Compound; Symmetry; Case; Functional; Result
double perovskite Cs2LiLuCl6; -; -; r2SCAN+rVV10; formation energy from the elements -2.52 eV atom⁻¹
6H-SiC; P6_3mc; (11-20) biaxial strain, ε∥ = +2.4%, ε⊥ = 0; DFT-PBEsol; "strain energy Es 20.43 meV atom⁻¹; mean biaxial stress (tension positive) 12.64 GPa"
CaNi2Sn2; P2_1/m; -; DFT-PBE; "crystal density 6.48 g/cc; energy relative to competing phases 8 meV atom⁻¹; cohesion energy 3.95 eV atom⁻¹; electronic density of states at the Fermi level N(EF) 0.57 per eV per atom"
1144-type CsSrFe4As4; -; -; DFT (r2SCAN); "crystal density 5.59 g/cc; energy relative to competing phases 8 meV atom⁻¹; cohesion energy 3.76 eV atom⁻¹; electronic density of states at the Fermi level N(EF) 0.57 per eV per atom"